Computed values

AcO6UY (P-31c) by DFT-r2SCAN → unit cell volume (18 atoms) 301.5 Å³
BPt3Rb (P6/mmm) by DFT-r2SCAN → unit cell volume 164.4 Å³, number of atoms in the cell 10
Li2Fe2O(PO4)2F (P1) by r2SCAN+U → unit cell volume (16 atoms) 170.6 Å³
CdCl2-type nickel chloride by r2SCAN0 → unit cell volume (hexagonal axes, Z = 3) 190.4 Å³, volume per atom 21.16 Å³
Br2Ca3EuP2 (Pm) by DFT-r2SCAN → unit cell volume (Z = 1) 221.7 Å³
Ge2Hf2Mo (P4/mbm) by DFT (LDA) → unit cell volume (10 atoms) 166.5 Å³
AlAs2In2P (P3m1) by DFT-r2SCAN → unit cell volume (Z = 2) 307.4 Å³
tin carbide (Imm2) by DFT-PBEsol → unit cell volume 194.9 Å³, number of formula units Z 6, volume per atom 16.24 Å³
L12 Fe3Ni by DFT-r2SCAN → unit cell volume 46.64 Å³, number of formula units Z 1
Cs4O5Sb2 (Cm) by DFT-r2SCAN → unit cell volume (22 atoms) 603.2 Å³
bismuth ferrite (R3m) by DFT-PBEsol (remark: doubtful) → unit cell volume (hexagonal axes) 176.7 Å³, number of formula units Z 3, volume per atom 11.78 Å³
isoferroplatinum (FePt3) by DFT-r2SCAN (remark: not the ground state) → unit cell volume 58.90 Å³, number of formula units Z 1
Ir2MoZn (P4/mmm) by rMS-RPBEl → unit cell volume 56.60 Å³, number of formula units Z 1
Al2Cu2O3S (Pm) by DFT-PBEsol → unit cell volume 88.94 Å³, number of atoms in the cell 8, volume per atom 11.12 Å³
In2La3 (Immm) by DFT-r2SCAN → unit cell volume 322.3 Å³, number of atoms in the cell 10
Fe3Al (P63/mmc) by MEAM (force field) → unit cell volume 97.10 Å³, number of atoms in the cell 8
mercury peroxide (C2/m) by optB86b-vdW → unit cell volume (6 atoms) 93.72 Å³
CdAu2O4 (I41/a) by DFT-r2SCAN → unit cell volume (28 atoms) 356.2 Å³
CuHfO3 (P6_3/mmc) by DFT-r2SCAN → unit cell volume 130.0 Å³, number of atoms in the cell 10
Co4Ge6La3Pt2 (P4mm) by DFT-PBE → unit cell volume 542.7 Å³, number of atoms in the cell 30
Al2GaMg6O12Sc (Pm) by DFT-PBEsol → unit cell volume 245.9 Å³, number of atoms in the cell 22
O4TiW (Cmmm) by DFT-PBE → unit cell volume 132.8 Å³, number of atoms in the cell 12
Ba2O3Zn (Immm) by DFT-r2SCAN → unit cell volume 211.0 Å³, number of formula units Z 2
P4Ru3Y (Pnnm) by r2SCAN+rVV10 → unit cell volume (16 atoms) 258.7 Å³, volume per atom 16.17 Å³
Ga3Hf4Ir (Pmm2) by DFT-r2SCAN → unit cell volume (8 atoms) 147.9 Å³
MgZn3Ge4As8 (P1) by DFT-r2SCAN → unit cell volume 369.3 Å³, number of formula units Z 1
Na3In2Cl5 (C2/m) by AM05 → unit cell volume 535.5 Å³, number of atoms in the cell 20
B1 tantalum carbide by DFT-HSE06 → unit cell volume (8 atoms) 88.05 Å³
FeHfZrS5 (C2/m) by HSE06+D3 → unit cell volume 640.0 Å³, number of formula units Z 4
Bi2Pt3Se6 (P3m1) by DFT-r2SCAN → unit cell volume 279.3 Å³, number of atoms in the cell 11
O4SiSn (Cmmm) by rigid-ion Morse (force field) → unit cell volume 121.0 Å³, number of formula units Z 2
TaVIr10 (C2/m) by DFT-PBEsol (remark: doubtful: it relaxed to a cell whose proportions differ from the given one's by over 8%) → unit cell volume (Z = 2) 339.6 Å³